r2SCAN+rVV10 run on Sr4RhCuZn2 (P-6m2) finished: permittivity at 633 nm (ε1) = -7.0, permittivity at 633 nm (ε2) = 8.8
r2SCAN meta-GGA run on Ba4N12Te (R-3) finished: permittivity at 633 nm (ε1) = 0.73, permittivity at 633 nm (ε2) = 4.2
r2SCAN meta-GGA run on CNSc6Zn2 (Fm-3m) finished: permittivity at 633 nm (ε1) = 18, permittivity at 633 nm (ε2) = 16
r2SCAN meta-GGA run on In2Ni6Sc3 (Im-3m) finished: permittivity at 633 nm (ε1) = -9.9, permittivity at 633 nm (ε2) = 23
r2SCAN meta-GGA run on Y2RhIrB2N2 (P-4m2) finished: permittivity at 633 nm (ε1) = 3.8, permittivity at 633 nm (ε2) = 11
r2SCAN meta-GGA run on MnRuTaTi (F-43m) finished: permittivity at 633 nm (ε1) = 24, permittivity at 633 nm (ε2) = 39
r2SCAN meta-GGA run on V6Zn2C (P-62m) finished: permittivity at 633 nm (ε1) = 1.2, permittivity at 633 nm (ε2) = 28
r2SCAN+rVV10 run on La2MgN (R3m) finished: permittivity at 633 nm (ε1) = -5.6, permittivity at 633 nm (ε2) = 9.8
r2SCAN meta-GGA run on GdMg3 (Fm-3m) finished: permittivity at 633 nm (ε1) = -3.9, permittivity at 633 nm (ε2) = 23
r2SCAN meta-GGA run on GaIn3Pt12 (P4/mmm) finished: permittivity at 633 nm (ε1) = 6.2, permittivity at 633 nm (ε2) = 41
r2SCAN meta-GGA run on Ag3Hf3S8 (R-3m) finished: permittivity at 633 nm (ε1) = 8.2, permittivity at 633 nm (ε2) = 3.6
r2SCAN meta-GGA run on Ag4In5Ga (C2/m) finished: permittivity at 633 nm (ε1) = -30, permittivity at 633 nm (ε2) = 18
r2SCAN meta-GGA run on CaGaInIr (C2/m) finished: permittivity at 633 nm (ε1) = -1.3, permittivity at 633 nm (ε2) = 14
r2SCAN+U run on MnF3 (Pm-3m) finished: permittivity at 633 nm (ε1) = -3.2, permittivity at 633 nm (ε2) = 2.2
r2SCAN meta-GGA run on Al5Zn2 (C2/c) finished: permittivity at 633 nm (ε1) = -54, permittivity at 633 nm (ε2) = 33
r2SCAN meta-GGA run on Rh2ZnSn2 (P4/mbm) finished: permittivity at 633 nm (ε1) = -0.37, permittivity at 633 nm (ε2) = 18
r2SCAN meta-GGA run on Ta2Si (Pnma) finished: permittivity at 633 nm (ε1) = 4.3, permittivity at 633 nm (ε2) = 24
r2SCAN meta-GGA run on In15Mg4Sn (P4/mmm) finished: permittivity at 633 nm (ε1) = -42, permittivity at 633 nm (ε2) = 14
r2SCAN meta-GGA run on P2Sc6SeTe3 (C2/m) finished: permittivity at 633 nm (ε1) = 3.8, permittivity at 633 nm (ε2) = 8.0
r2SCAN meta-GGA run on AgCa3In3Si2 (P-62m) finished: permittivity at 633 nm (ε1) = 9.9, permittivity at 633 nm (ε2) = 31
r2SCAN+rVV10 run on δ-Bi2Pt finished: permittivity at 633 nm (ε1) = 0.21, permittivity at 633 nm (ε2) = 30
r2SCAN meta-GGA run on MgCoSi2 (Cmcm) finished: permittivity at 633 nm (ε1) = 14, permittivity at 633 nm (ε2) = 18
r2SCAN+U run on Sr3Mn2RhO9 (P-3m1) finished: permittivity at 633 nm (ε1) = 2.5, permittivity at 633 nm (ε2) = 7.3
r2SCAN meta-GGA run on SrSnGe (P63/mmc) finished: permittivity at 633 nm (ε1) = 17, permittivity at 633 nm (ε2) = 18